DFT results

Nb4 Ta1 Te4 (space group No. 87) by r2SCAN, from the Fermi surface => directionally averaged Drude plasma energy 1.30 eV
Co2 Ir1 Ti1 (space group No. 123) by r2SCAN, from the Fermi surface => directionally averaged Drude plasma energy 4.43 eV
Li5Zn4Si4 (space group R3m) by r2SCAN+rVV10, from the Fermi surface => directionally averaged Drude plasma energy 3.38 eV
Y2Ru2I (space group P63/mmc) by r2SCAN+rVV10, from the Fermi surface => directionally averaged Drude plasma energy 2.17 eV
B6 Co2 Nb3 Rh4 (space group No. 1) by r2SCAN, from the Fermi surface => directionally averaged Drude plasma energy 1.65 eV
As1 Hf1 Li1 Si1 (space group No. 129) by r2SCAN, from the Fermi surface => directionally averaged Drude plasma energy 3.64 eV
N1 Na3 (space group No. 166) by r2SCAN+rVV10, from the Fermi surface => directionally averaged Drude plasma energy 4.57 eV
Bi1 Nb1 S2 (space group No. 194) by PBEsol, from the Fermi surface => directionally averaged Drude plasma energy 4.99 eV
Lu1 Ni1 Si3 (space group No. 65) by r2SCAN, from the Fermi surface => directionally averaged Drude plasma energy 4.41 eV
Ga1 Ge2 Y4 (space group No. 122) by r2SCAN, from the Fermi surface => directionally averaged Drude plasma energy 1.94 eV
Rb2CdIn4As (space group P4mm) by r2SCAN+rVV10, from the Fermi surface => directionally averaged Drude plasma energy 3.45 eV
Ag1 Hg1 Mn2 (space group No. 225) by r2SCAN, from the Fermi surface => directionally averaged Drude plasma energy 5.70 eV
Mn1 Mo2 Rh3 (space group No. 123) by r2SCAN, from the Fermi surface => directionally averaged Drude plasma energy 5.45 eV
gamma′-Fe4N by PBE, from the Fermi surface => directionally averaged Drude plasma energy 3.75 eV
La1 Mo6 Se8 (space group No. 148) by r2SCAN+rVV10, from the Fermi surface => directionally averaged Drude plasma energy 1.12 eV
Lu2SnC MAX phase by r2SCAN+rVV10, from the Fermi surface => directionally averaged Drude plasma energy 4.70 eV
Ir1 Mg1 P1 (space group No. 26) by r2SCAN, from the Fermi surface => directionally averaged Drude plasma energy 3.67 eV
Br1 C1 Zr1 (space group No. 12) by r2SCAN+rVV10, from the Fermi surface => directionally averaged Drude plasma energy 4.07 eV
Na2CaPdBi4 (space group P4/nmm) by r2SCAN+rVV10, from the Fermi surface => directionally averaged Drude plasma energy 6.14 eV
Ga3 Sr1 (space group No. 141) by r2SCAN+rVV10, from the Fermi surface => directionally averaged Drude plasma energy 3.68 eV
Pt2 Si1 Y1 (space group No. 62) by PBE, from the Fermi surface => directionally averaged Drude plasma energy 2.80 eV
Cs2 I1 Nb3 Sn5 (space group No. 187) by r2SCAN, from the Fermi surface => directionally averaged Drude plasma energy 3.19 eV
PrPt4B (space group P6/mmm) by PBEsol, from the Fermi surface => directionally averaged Drude plasma energy 3.83 eV
Li1 O4 Sc3 (space group No. 221) by r2SCAN, from the Fermi surface => directionally averaged Drude plasma energy 5.62 eV